Computed values

compound	symmetry	functional	remark	result
orthorhombic Pt3 Rb4 S5	Fmmm	r2SCAN	-	volume of the unit cell 2571 Å³; number of formula units Z 8
wurtzite gallium mononitride	P6$_3$mc	PBE	-	cell volume 46.99 Å³; number of atoms in the cell 4; volume per atom 11.75 Å³
Nowotny–Juza lithium zinc phosphide	-	HSEsol	-	conventional cell volume 183.1 Å³; number of atoms in the cell 12
tetragonal Li2 Se4 Si1 Sn1	I$\bar{4}$2m	r2SCAN+rVV10	-	unit cell volume 361.0 Å³; number of formula units Z 2
orthorhombic As3 Bi1 Ti2	Fmm2	r2SCAN+rVV10	-	volume of the conventional unit cell (Z = 4) 445.7 Å³; volume per atom 18.57 Å³
TiWTe8	P422	WC	-	cell volume V (Z = 1) 287.2 Å³; volume per atom 28.72 Å³
monoclinic strontium aluminum tantalate (Sr$_2$AlTaO$_6$)	C2/m	PBEsol	-	cell volume 235.3 Å³; number of formula units Z 2
tetragonal sodium tetrahydridoborate	P4$_2$/nmc	PBEsol	doubtful	unit cell volume 106.3 Å³; number of atoms in the cell 12
triclinic At1 Te1	P$\bar{1}$	LDA	-	unit cell volume (4 atoms) 188.1 Å³; volume per atom 47.02 Å³
cubic Fe1 Pt1	Pm$\bar{3}$m	EAM (force field)	not the ground state	volume of the unit cell 24.60 Å³; number of formula units Z 1
cubic Y2O3	Ia-3	r2SCAN+D3	-	unit cell volume (80 atoms) 1186 Å³
orthorhombic Cl1 O2 Rb1	Cmcm	CHGNet 0.3.0 (machine-learned potential)	-	unit cell volume 348.5 Å³; number of formula units Z 4
monoclinic Al2 Co1 Cu1 Pt1	Cm	r2SCAN+rVV10	-	volume of the conventional unit cell 141.3 Å³; number of formula units Z 2; volume per atom 14.13 Å³
monoclinic Br1 Cl1 H2 K4	P2/m	PBEsol+D3	-	cell volume V 218.8 Å³; number of formula units Z 1
BaAg2SnS4	I222	PBEsol	-	cell volume (16 atoms) 387.5 Å³
orthorhombic In5 Sn1 Sr6	Cmmm	r2SCAN	-	unit cell volume 799.4 Å³; number of formula units Z 2; volume per atom 33.31 Å³